{"formula": "monoclinic Ag2MoI4O14", "sg": "C2/c, No. 15", "xc": "r2SCAN meta-GGA", "O 2p PDOS per atom integrated over occupied states": 4.8, "O 2p-band center vs. VBM (occupied states) [eV]": -3.52}
{"formula": "monoclinic Rb3GdBr2Cl4", "sg": "C2, No. 5", "xc": "r2SCAN+rVV10", "Rb 4p PDOS per atom integrated over occupied states": 6.0, "Rb 4p-band center vs. VBM (occupied states) [eV]": -8.80, "Gd 5d PDOS per atom integrated over occupied states": 1.6, "Gd 4f PDOS per atom integrated over occupied states": 7.1, "Gd 4f-band center vs. VBM (occupied states) [eV]": -3.21, "Br 4p PDOS per atom integrated over occupied states": 5.6}
{"formula": "InCr2F6", "sg": "C2", "xc": "r2SCAN+U", "F 2p PDOS per atom integrated over occupied states": 5.6, "F 2p-band center vs. VBM (occupied states) [eV]": -6.04}
{"formula": "triclinic C28H46Ni", "sg": "P-1, No. 2", "xc": "r2SCAN+rVV10", "Ni 3d PDOS per atom integrated over occupied states": 8.5, "Ni 3d-band center vs. VBM (occupied states) [eV]": -2.50, "C 2p PDOS per atom integrated over occupied states": 3.2, "C 2p-band center vs. VBM (occupied states) [eV]": -6.43, "H 1s PDOS per atom integrated over occupied states": 0.6, "H 1s-band center vs. VBM (occupied states) [eV]": -6.27}
{"formula": "orthorhombic LaY2Ag2", "sg": "Cmcm, No. 63", "xc": "r2SCAN meta-GGA", "Ag 4d PDOS per atom integrated over occupied states": 9.7, "mean energy of the filled silver 4d states measured from the Fermi level [eV]": -5.13}
{"formula": "tetragonal Hf2ZrAg", "sg": "P4/mmm, No. 123", "xc": "r2SCAN meta-GGA", "Hf 5d PDOS per atom integrated over occupied states": 3.0, "mean energy of the filled hafnium 5d states measured from the Fermi level [eV]": -1.59, "Zr 4d PDOS per atom integrated over occupied states": 3.2, "mean energy of the filled zirconium 4d states measured from the Fermi level [eV]": -1.56, "Ag 4d PDOS per atom integrated over occupied states": 9.7, "mean energy of the filled silver 4d states measured from the Fermi level [eV]": -5.52}
{"formula": "W3Ni2Ir2", "sg": "Cmmm", "xc": "r2SCAN meta-GGA", "W 5d PDOS per atom integrated over occupied states": 5.0, "mean energy of the filled tungsten 5d states measured from the Fermi level [eV]": -3.09, "Ni 3d PDOS per atom integrated over occupied states": 8.8, "mean energy of the filled nickel 3d states measured from the Fermi level [eV]": -2.24, "Ir 5d PDOS per atom integrated over occupied states": 7.8, "mean energy of the filled iridium 5d states measured from the Fermi level [eV]": -3.61}
{"formula": "Tm2MgSe4 spinel", "xc": "r2SCAN+rVV10", "Tm 5d PDOS per atom integrated over occupied states": 1.8, "Se 4p PDOS per atom integrated over occupied states": 4.9, "Se 4p-band center vs. VBM (occupied states) [eV]": -1.85}